Computed values

r2SCAN+rVV10 gives Rb2OsBr2Cl4 (space group Fmmm) an effective mass of electrons of 7.20 m₀.
PBEsol predicts that Al$_{2}$CoCu$_{2}$ intermetallic (space group I4/mmm) has a calculated band gap of 0.00 eV.
r2SCAN gives calcium nickel rhodium germanide (CaNiRhGe$_{2}$) (space group I$\bar{4}$m2) an ε$_{2}$ at 0.5 eV excluding the intraband (Drude) term of 64, an ε$_{2}$ at 0.75 eV excluding the intraband (Drude) term of 33, an ε$_{2}$ at 1 eV excluding the intraband (Drude) term of 26, an ε$_{2}$ at 1.25 eV excluding the intraband (Drude) term of 19, an ε$_{2}$ at 1.5 eV excluding the intraband (Drude) term of 17 and an ε$_{2}$ at 2 eV excluding the intraband (Drude) term of 11.
r2SCAN+rVV10 gives Pd(111) on BaSe$_{3}$(100) (remark: this method failed a lab check: work of separation) a work per unit area to separate the interface into two free surfaces of 2.08 J/m².
r2SCAN+rVV10 predicts that C$_{5}$H$_{6}$N$_{2}$O$_{4}$ (space group C2/c) has a K/G of 2.20, a longitudinal wave velocity of 3.83 km s⁻¹, a shear sound velocity of 2.04 km s⁻¹, a v$_{m}$ of 2.28 km s⁻¹, a Debye temperature (Θ$_{D}$) of 325 K and a lower limit of lattice thermal conductivity of 1.0 W/(m·K).
MACE-MPA-0 (machine-learned potential) predicts that indium gallium telluride (InGaTe$_{2}$) (space group I4/mcm) (-1.5% uniaxial strain along [100]) (remark: without LO-TO splitting) has a maximum zone-center phonon frequency (no LO-TO splitting) of 210 cm-1.
r2SCAN gives magnesium zinc selenide (MgZn$_{3}$Se$_{4}$) (space group I$\bar{4}$2m) an average atomic basin volume of magnesium from Bader analysis of 6.8 Å³, an average atomic basin volume of zinc from Bader analysis of 14.8 Å³ and an average atomic basin volume of selenium from Bader analysis of 34.4 Å³.
r2SCAN predicts that Zr3NiIr2ZnGa2 (space group Amm2) has a main component V$_{zz}$ of the EFG tensor at Ni of 3.58 ×10²¹ V/m², a Ni quadrupolar asymmetry parameter η$_{Q}$ of 0.60, an absolute value of eQV_zz/h at the nickel nucleus of 14.0 MHz, a highest nuclear quadrupole resonance frequency of nickel of 7.42 MHz, a main component V$_{zz}$ of the EFG tensor at Zn of 1.97 ×10²¹ V/m² and a Zn quadrupolar asymmetry parameter η$_{Q}$ of 0.38.